We ran r²SCAN on YSc2Cu (space group Cmcm) and found that its mean density of states in a window of roughly ±0.2 eV centred on EF is 0.942 states/eV per atom.
We ran MS2 on NbSnSeTe3 (space group P3m1) and found that its mean density of states in a window of roughly ±0.2 eV centred on EF is 0.790 states/eV per atom.
We ran r²SCAN on CrCu3 (space group Pm-3m) (remark: not the ground state) and found that its mean density of states in a window of roughly ±0.2 eV centred on EF is 0.414 states/eV per atom, its average band velocity magnitude at EF is 5.407 10⁵ m/s, its spin polarization near the Fermi level is -16.74 % and its highest spin magnetic moment among all atomic sites is 3.649 Bohr magnetons.
When YZrCu (space group P4/nmm) is calculated with rMS-RPBEl, the mean density of states in a window of roughly ±0.2 eV centred on EF is 0.763 states/eV per atom.
We ran r²SCAN on Cu2CdPbSTe3 (space group Cm) (fixed Cu2CdGeSTe3 cell) and found that its mean density of states in a window of roughly ±0.2 eV centred on EF is 0.122 states/eV per atom.
When SmOF (space group R-3m) is calculated with r²SCAN (remark: doubtful: the cells may be in different spin or electronic states, so their differences needn't come from the stated change), the mean density of states in a window of roughly ±0.2 eV centred on EF is 1.496 states/eV per atom.
When Pd2In2Sn (space group P-3m1) is calculated with HSE06, the mean density of states in a window of roughly ±0.2 eV centred on EF is 0.198 states/eV per atom.
When a (110)-oriented surface of La4AgAl (space group P4/mmm) (slab thickness = 8.2 Å) is calculated with HSE06, the mean density of states in a window of roughly ±0.2 eV centred on EF is 0.943 states/eV per atom.
We ran WC on a (100)-oriented surface of Nb6NiCu (space group I4/mmm) (slab thickness = 4.6 Å) (remark: doubtful) and found that its mean density of states in a window of roughly ±0.2 eV centred on EF is 1.021 states/eV per atom.
When Nb6Mg3Ag (space group Amm2) (fixed Nb6AgHg3 cell) is calculated with r²SCAN, the mean density of states in a window of roughly ±0.2 eV centred on EF is 0.711 states/eV per atom, the Voigt–Reuss–Hill shear modulus is 43.38 GPa, the Hill-averaged Young's modulus is 113.6 GPa, the polycrystalline Poisson's ratio ν (Hill average) is 0.309, the aggregate compressional wave velocity VP is 4.905 km s⁻¹ and the transverse acoustic velocity vT in polycrystalline form is 2.578 km s⁻¹.
We ran optB88-vdW on a (010)-oriented surface of Ti2VSi2Ge (space group Cmmm) (slab thickness = 10.7 Å) and found that its mean density of states in a window of roughly ±0.2 eV centred on EF is 0.627 states/eV per atom.
When Fe2Co3Ge (space group P-3m1) is calculated with PBEsol+SOC, the mean density of states in a window of roughly ±0.2 eV centred on EF is 0.905 states/eV per atom, the highest spin magnetic moment among all atomic sites is 2.798 Bohr magnetons and the magnitude of the largest atomic orbital magnetic moment is 0.066 Bohr magnetons.
When ZrTiVN3 (space group P3m1) (under biaxial strain of +0.8% in the (0001) plane) is calculated with PBEsol, the mean density of states in a window of roughly ±0.2 eV centred on EF is 0.522 states/eV per atom, the strain energy per atom is 1.756 meV/atom and the mean in-plane stress σ∥ (positive = tensile) is 3.751 GPa.
When LaAg2Zn2 (space group I4/mmm) is calculated with r²SCAN, the mean density of states in a window of roughly ±0.2 eV centred on EF is 0.705 states/eV per atom.
We ran BLYP on TiRh3 (space group Pm-3m) (+1.5% uniaxial strain along [111]) and found that its mean density of states in a window of roughly ±0.2 eV centred on EF is 1.031 states/eV per atom, its average band velocity magnitude at EF is 3.752 10⁵ m/s, its strain energy per atom is 3.398 meV/atom and its σ (uniaxial, tension positive) is 4.810 GPa.
When Ta4TiCrFe2 (space group P4/mmm) (fixed Ta4TiNbFe2 cell) is calculated with r²SCAN (remark: doubtful), the mean density of states in a window of roughly ±0.2 eV centred on EF is 0.653 states/eV per atom, the spin polarization near the Fermi level is 26.43 %, the highest spin magnetic moment among all atomic sites is 1.608 Bohr magnetons and the local orbital moment on the most magnetic species is 0.039 Bohr magnetons.